* orthorhombic SrCaNi$_2$Zn in #44, same cell size and shape as SrCaPd$_2$Zn: HSE06 hybrid DFT density of states within about 0.2 eV of the Fermi level 0.418 states/eV per atom
* cubic YAg$_2$Al in #225: optB88-vdW density of states within about 0.2 eV of the Fermi level 0.387 states/eV per atom, mean Fermi velocity 6.616 10⁵ m/s
* rhombohedral Sc$_2$SbSe in #166, -3.6% (11$\bar{2}$0) biaxial strain: r²SCAN+SOC density of states within about 0.2 eV of the Fermi level 0.462 states/eV per atom, mean Fermi velocity 5.109 10⁵ m/s
* Ti2Nb2CN3 in C2/m: HSEsol density of states within about 0.2 eV of the Fermi level 0.249 states/eV per atom
* (110)-oriented tetragonal Sc$_2$RuSn surface in #123, d$_{slab}$ = 6.8 Å: HSE06 hybrid DFT (remark: doubtful) density of states within about 0.2 eV of the Fermi level 0.501 states/eV per atom
* hexagonal Ti$_6$LiAs$_2$ in #189: HSE06 hybrid DFT density of states within about 0.2 eV of the Fermi level 0.543 states/eV per atom, shear modulus (Hill average) 88.15 GPa, Young's modulus (Hill average) 217.2 GPa, elastic constant C11 262.6 GPa, elastic constant C12 81.53 GPa, elastic constant C13 86.85 GPa
* Ta3Nb2C5 in Immm: optB88-vdW density of states within about 0.2 eV of the Fermi level 0.338 states/eV per atom
* tetragonal YFe$_2$Ge$_2$ in #139, same cell size and shape as YPt$_2$Ge$_2$: DFT (PBEsol) density of states within about 0.2 eV of the Fermi level 1.239 states/eV per atom, spin polarisation near the Fermi level -51.22 %, largest spin moment on one atom 2.056 μB
* HfMoZr₂Si₄ in Pmmm, on the lattice of HfMoW2Si4: r2SCAN meta-GGA density of states within about 0.2 eV of the Fermi level 0.443 states/eV per atom
* Hg2ZnS3 in P-3m1: rSCAN density of states within about 0.2 eV of the Fermi level 0.344 states/eV per atom
* elemental rhodium (Rh), ε = +2% along [110], all other strain components zero: HSE06 hybrid DFT density of states within about 0.2 eV of the Fermi level 0.917 states/eV per atom, mean Fermi velocity 7.734 10⁵ m/s
* orthorhombic TaWSe$_4$ in #51, two-dimensional (2D) nanosheet, 1-layer: optB86b-vdW density of states within about 0.2 eV of the Fermi level 0.521 states/eV per atom
* rhombohedral W$_2$CSe$_2$ in #166: HSE06+D3(BJ) density of states within about 0.2 eV of the Fermi level 0.245 states/eV per atom
* TaCo4Ge5 in P4/mmm: r2SCAN meta-GGA density of states within about 0.2 eV of the Fermi level 0.360 states/eV per atom, spin polarisation near the Fermi level 5.29 %, largest spin moment on one atom 1.009 μB
* tetragonal YRuPO in #129, +1% (001) biaxial strain: LDA+SOC density of states within about 0.2 eV of the Fermi level 0.307 states/eV per atom
* hexagonal Zr$_6$CuGa$_2$ in #189: vdW-DF-cx density of states within about 0.2 eV of the Fermi level 1.172 states/eV per atom
* orthorhombic W$_2$AuPd$_3$ in #25, +0.8% uniaxial strain parallel to [001]: DFT-LDA density of states within about 0.2 eV of the Fermi level 0.536 states/eV per atom
* rhombohedral LaCuO$_3$, +1.2% uniaxial strain parallel to [11$\bar{2}$0]: OFR2 density of states within about 0.2 eV of the Fermi level 0.269 states/eV per atom
* hexagonal YZr$_2$B$_6$ in #191: optB86b-vdW density of states within about 0.2 eV of the Fermi level 0.174 states/eV per atom
* orthorhombic HfTiN$_2$ in #51: HSE06 hybrid DFT density of states within about 0.2 eV of the Fermi level 0.225 states/eV per atom
* (100)-oriented tetragonal SrInN surface in #129, d$_{slab}$ = 9.6 Å: r2SCAN meta-GGA (remark: doubtful) density of states within about 0.2 eV of the Fermi level 0.251 states/eV per atom
* tetragonal RuAuSn$_4$ in #123: rVV10 density of states within about 0.2 eV of the Fermi level 0.503 states/eV per atom
* orthorhombic manganese tetraboride (MnB$_4$) in #58: AM05 density of states within about 0.2 eV of the Fermi level 0.215 states/eV per atom, spin polarisation near the Fermi level -9.06 %, largest spin moment on one atom 0.517 μB
* AgCu in P4/mmm, -1.5% uniaxial strain along [110]: DFT (PBEsol) density of states within about 0.2 eV of the Fermi level 0.282 states/eV per atom, mean Fermi velocity 10.09 10⁵ m/s, energy relative to the unstrained cell 0.600 meV/atom, uniaxial stress, positive in tension -1.051 GPa
* CaPd2Zn2 in I4/mmm: AM05 density of states within about 0.2 eV of the Fermi level 0.362 states/eV per atom
* D019 Co$_3$Pt, 120° spin configuration: WC density of states within about 0.2 eV of the Fermi level 2.713 states/eV per atom, largest spin moment on one atom 1.044 μB
* (100)-oriented monoclinic Nb$_2$Mo$_3$ surface in #12, d$_{slab}$ = 19.4 Å: DFT (PBEsol) density of states within about 0.2 eV of the Fermi level 0.633 states/eV per atom
* tetragonal Zr$_3$W$_2$ in #139, +0.8% uniaxial strain parallel to [001]: HSE03 density of states within about 0.2 eV of the Fermi level 1.052 states/eV per atom, energy relative to the unstrained cell 0.234 meV/atom, uniaxial stress, positive in tension 0.694 GPa
* monoclinic Hf$_2$CN in #12: WC density of states within about 0.2 eV of the Fermi level 0.228 states/eV per atom
* tetragonal YRuGa$_5$ in #123: vdW-DF3-opt2 density of states within about 0.2 eV of the Fermi level 0.343 states/eV per atom
* (101)-oriented tetragonal MgMo$_4$Ir$_5$ surface in #123, d$_{slab}$ = 11.0 Å: r2SCAN meta-GGA density of states within about 0.2 eV of the Fermi level 0.749 states/eV per atom
* Mg2YCo2 in I4/mmm: HISS (remark: doubtful: it relaxed to a cell whose proportions differ from the given one's by over 8%) density of states within about 0.2 eV of the Fermi level 0.509 states/eV per atom, spin polarisation near the Fermi level -5.37 %, largest spin moment on one atom 2.088 μB